DFT results

formula	space group	functional	result	expt.
Ba3ScZn4	P4/mmm	DFT (r2SCAN)	energy above the ground-state hull 121 meV atom⁻¹; cohesive energy 2.15 eV atom⁻¹; Fermi-level density of states 0.64 per eV per atom; band-structure Sommerfeld coefficient γ<sub>band</sub> 12.16 mJ/(mol K²); crystal density 5.16 g/cm^3	-
V<sub>2</sub>W<sub>6</sub>Al	C2/m	DFT (r2SCAN)	energy above the ground-state hull 89 meV atom⁻¹; cohesive energy 6.78 eV atom⁻¹; Fermi-level density of states 0.67 per eV per atom; band-structure Sommerfeld coefficient γ<sub>band</sub> 14.31 mJ/(mol K²); crystal density 14.93 g/cm^3; formation enthalpy with spin-orbit coupling -0.028 eV atom⁻¹	-
TaS2	R-3m	r²SCAN+rVV10	energy above the ground-state hull 26 meV atom⁻¹; cohesive energy 6.01 eV atom⁻¹; Fermi-level density of states 0.48 per eV per atom; band-structure Sommerfeld coefficient γ<sub>band</sub> 3.42 mJ/(mol K²); crystal density 6.88 g/cm^3; formation enthalpy with spin-orbit coupling -1.177 eV atom⁻¹	TaS2 (1T, P-3m1): Sommerfeld coefficient = 1.401 mJ/(mol K²) (powder, quenched; linear fit, large low-T deviation, may include impurity contribution, low-temperature heat capacity); TaS2 (hexagonal): density = 6.86 g/cm³ (298 K), formation enthalpy = -354 kJ/mol (298 K); TaS2 (phase not stated): cohesive energy = 5.87 eV per atom
SrMn<sub>2</sub>O<sub>6</sub>	P-31m	r²SCAN+U	energy above the ground-state hull 164 meV atom⁻¹; Fermi-level density of states 0.43 per eV per atom; band-structure Sommerfeld coefficient γ<sub>band</sub> 9.18 mJ/(mol K²); crystal density 4.31 g/cm^3	-
ZrTi<sub>3</sub>Mn<sub>2</sub>	P4/mmm	DFT (r2SCAN)	energy above the ground-state hull 56 meV atom⁻¹; cohesive energy 4.40 eV atom⁻¹; Fermi-level density of states 0.96 per eV per atom; band-structure Sommerfeld coefficient γ<sub>band</sub> 13.62 mJ/(mol K²); crystal density 6.11 g/cm^3	-
InWO<sub>2</sub>	C2/m	r²SCAN+U	energy above the ground-state hull 268 meV atom⁻¹; Fermi-level density of states 0.18 per eV per atom; band-structure Sommerfeld coefficient γ<sub>band</sub> 1.68 mJ/(mol K²); crystal density 9.28 g/cm^3; N(E<sub>F</sub>) with SOC 0.17 per eV per atom	-
Ti<sub>2</sub>RhCu	I4/mmm	DFT (r2SCAN)	energy above the ground-state hull 72 meV atom⁻¹; cohesive energy 5.11 eV atom⁻¹; Fermi-level density of states 0.86 per eV per atom; band-structure Sommerfeld coefficient γ<sub>band</sub> 8.08 mJ/(mol K²); crystal density 7.49 g/cm^3	-
Gd<sub>2</sub>Ni<sub>17</sub>	P6<sub>3</sub>/mmc	DFT (r2SCAN)	energy above the ground-state hull 15 meV atom⁻¹; cohesive energy 4.74 eV atom⁻¹; Fermi-level density of states 1.00 per eV per atom; band-structure Sommerfeld coefficient γ<sub>band</sub> 44.6 mJ/(mol K²); crystal density 9.32 g/cm^3	density = 8.796 g/cm³ (from lattice constants)
La<sub>4</sub>RhTe<sub>3</sub>	P2/c	r²SCAN+rVV10	energy above the ground-state hull 31 meV atom⁻¹; cohesive energy 5.33 eV atom⁻¹; Fermi-level density of states 0.58 per eV per atom; band-structure Sommerfeld coefficient γ<sub>band</sub> 10.88 mJ/(mol K²); crystal density 6.62 g/cm^3; formation enthalpy with spin-orbit coupling -1.540 eV atom⁻¹	-
SrMgZn<sub>2</sub>Ga	I4mm	DFT (r2SCAN)	energy above the ground-state hull 101 meV atom⁻¹; cohesive energy 2.08 eV atom⁻¹; Fermi-level density of states 0.44 per eV per atom; band-structure Sommerfeld coefficient γ<sub>band</sub> 5.20 mJ/(mol K²); crystal density 4.68 g/cm^3	-
Sr<sub>2</sub>Pd<sub>3</sub>ZnGe<sub>4</sub>	P-4m2	DFT (r2SCAN)	energy above the ground-state hull 33 meV atom⁻¹; cohesive energy 3.92 eV atom⁻¹; Fermi-level density of states 0.44 per eV per atom; band-structure Sommerfeld coefficient γ<sub>band</sub> 10.4 mJ/(mol K²); crystal density 7.12 g/cm^3	-
YMgPd<sub>4</sub>Sn<sub>2</sub>	R-3m	DFT (r2SCAN)	energy above the ground-state hull 32 meV atom⁻¹; cohesive energy 4.35 eV atom⁻¹; Fermi-level density of states 0.38 per eV per atom; band-structure Sommerfeld coefficient γ<sub>band</sub> 7.12 mJ/(mol K²); crystal density 8.89 g/cm^3; formation enthalpy with spin-orbit coupling -0.751 eV atom⁻¹	-